First-principles data

Zr9W4Ni [P63/mmc] / r²SCAN / worst-axis resistivity scaling figure of merit ρ_0 × λ 28.5 ×10⁻¹⁶ Ω m²
orthorhombic AgCdInS₃ [#20], start: r²SCAN, carriers: holes / G₀W₀@r²SCAN, with spin-orbit coupling where it matters, averaged at 300 K, over all directions / average effective mass of holes in one-shot GW 1.02 m₀
triclinic Cr₃(PO₄)₂ [#2] / r²SCAN+U / spacing between the uppermost valence band and the next one of like spin 0.01 eV
rhombohedral LaBiFe₂O₆ [#155] / BEEF-vdW / net spin moment 0.8 Bohr magnetons per atom
Ba4GeP4 [P-43n] / r²SCAN+rVV10 / net spin moment 0.0 Bohr magnetons per atom
rhombohedral MgCdZn₂S₄ [#160], +1.5% biaxial strain in the (0001) plane / PET-OMAD-S (machine-learned potential) / strain energy per atom 3.292 meV/atom / direction-averaged in-plane stress σ_ip (positive for tension) 1.612 GPa
monoclinic K₂PuAs₂O₆ [#12] / r²SCAN / energy above the convex hull 59 meV/atom / E_coh per atom 4.65 eV per atom / density ρ 4.48 g/cm^3 / heat of formation with spin-orbit effects included -2.139 eV per atom
ScAlO₃ perovskite [#62], gap: G0W0 / G₀W₀@r²SCAN / calculated minimum direct G0W0 band gap without excitonic effects 7.84 eV
monoclinic CuAg₅ [#12] / r²SCAN / real part of the relative permittivity at 633 nm -16 / imaginary relative permittivity (2nk) at 633 nm 1.4
Fd-3m LaRh2(100) on R-3m Bi2Te3(0001) / r²SCAN+rVV10 (remark: this method failed a lab check: work of separation) / work per unit area to separate the interface into two free surfaces 1.95 J m-2
LaEu3V4O16 [C222] / r²SCAN shifted to the HSE06 gap / RI (long-wavelength limit) 1.95 / high-frequency dielectric constant ε_∞ 3.81 / 589 nm refractive index 2.00 / birefringence Δn at long wavelengths 0.169 / optical birefringence at 589 nm 0.191 / Abbe number (ν_d) 26
rhombohedral NaLuS₂ [#166], -1.5% biaxial strain in the (0001) plane / rev-vdW-DF2 / strain energy per atom 4.480 meV/atom / direction-averaged in-plane stress σ_ip (positive for tension) -1.911 GPa
tetragonal Sc₄Ru₃Au [#123] / r²SCAN / dip position in the reflection spectrum 460 nm / reflectivity at the dip 38 %
orthorhombic Ag₂BiSbSe₄ [#74], antisite bismuth on the silver sublattice (Bi(Ag)), site 4a at 0 0 0 / r²SCAN with HSE06 band edges (remark: further charges may be stable) / (+2/+1) double donor level above the valence band 0.66 eV / (+2/+1) double donor level below the conduction band 0.00 eV / (+1/0) donor level above the valence band 0.66 eV / (+1/0) donor level below the conduction band 0.00 eV
KPb2MnBr8 [P2/m] / r²SCAN+U+rVV10 / net spin moment 0.0 Bohr magnetons per atom
tetragonal Zn₂TeSe [#122] / HSE06 / calculated E_g 2.3 eV; vs measured: ZnSe0.5Te0.5 (alloy, F-43m): band gap = 2.3 eV